* Li2AgBiI6 (R3): r2SCAN+rVV10 hull distance 28 meV atom⁻¹, cohesive energy Ec 2.55 eV per atom, crystallographic density Dx 5.40 g/cm3, spin-orbit-corrected formation energy per atom -0.743 eV per atom
* luzonite (Cu3AsS4), Si_As center, under the most favorable growth conditions for the defect: r2SCAN with HSE06 band edges (remark: further charges may be stable) defect formation energy with EF halfway between the VBM and CBM -0.06 eV